| compound | symmetry | method | result |
|---|---|---|---|
| CuGaTe4Zn2 | Pmn2_1, No. 31 | r2SCAN | cell volume V 447.0 Å³; number of atoms in the cell 16 |
| Ta2N3 | C2/m | r2SCAN | unit cell volume 240.0 Å³; number of formula units Z 4 |
| GeSi3 | P-6m2, No. 187 | PBEsol | conventional cell volume 164.9 Å³; number of formula units Z 2 |
| lanthanum sesquiselenide | R-3c, No. 167 | PBEsol | cell volume (hexagonal axes, 30 atoms) 969.5 Å³ |
| Ag2Al3LiTe6 | P31m, No. 157 | LC-ωPBE | unit cell volume 305.8 Å³; number of atoms in the cell 12; volume per atom 25.49 Å³ |
| Ag3Se2TaTe2 | Cmm2, No. 35 | PET-OMAD-S (machine-learned potential) | unit cell volume 479.7 Å³; number of atoms in the cell 16 |
| CuMnTe2Tl | Cc, No. 9 | r2SCAN | volume of the conventional unit cell 560.4 Å³; number of atoms in the cell 20 |
| YClIBr | C2 | rVV10 | cell volume V 587.4 Å³; number of formula units Z 4 |
| Hf2AlN | R-3m | PBEsol | unit cell volume (hexagonal axes) 185.8 Å³; number of formula units Z 3 |
| N4ScTi5 | C2/m, No. 12 | r2SCAN | volume of the conventional unit cell (20 atoms) 233.2 Å³; volume per atom 11.66 Å³ |
| BNaNiO3 | P2_13, No. 198 | r²SCAN+U | cell volume 267.8 Å³; number of atoms in the cell 24 |
| AgAuSe2 | C2/m | r²SCAN+rVV10 | cell volume (8 atoms) 172.1 Å³; volume per atom 21.51 Å³ |
| As2BaCdCu | I-4m2, No. 119 | HSE06 | cell volume 234.8 Å³; number of formula units Z 2 |
| AsGeSe | R-3m, No. 166 | r²SCAN+rVV10 | unit-cell volume (hexagonal axes) 412.7 Å³; number of formula units Z 6; volume per atom 22.93 Å³ |
| Ga2S3 | R-3 | r2SCAN | cell volume V (hexagonal axes) 562.2 Å³; number of atoms in the cell 30 |
| Sn2PbSi5 | P-42m | PET-MAD-S 1.6 (machine-learned potential) | conventional cell volume (8 atoms) 208.2 Å³ |